SrTi(BO3)2 (space group R-3); DFT-HSE06; unit cell volume (hexagonal axes, 30 atoms): 337.8 Å³
NbO2Cl (space group P4/nmm); r2SCAN+D4; volume of the unit cell (8 atoms): 156.9 Å³
In3B2As5 (space group R3m); DFT-PBEsol; volume of the unit cell (hexagonal axes): 660.5 Å³; number of formula units Z: 3
Hf3ZrO8 (space group P-4m2); SevenNet-l3i5 (machine-learned potential); unit cell volume (12 atoms): 136.6 Å³; volume per atom: 11.38 Å³
Li3V2O5 (space group C2/c); r2SCAN+U; unit cell volume (Z = 4): 337.6 Å³
ScGaAlN3 (space group I4mm); PET-MAD-S 1.6 (machine-learned potential); volume of the conventional unit cell: 116.7 Å³; number of formula units Z: 2
Sc4SbTe4 (space group C2/m); DFT-HSE06; cell volume V (Z = 2): 498.0 Å³
ordered In0.5Al0.5Se (space group P-1); r2SCAN0; volume of the unit cell (8 atoms): 225.7 Å³; volume per atom: 28.21 Å³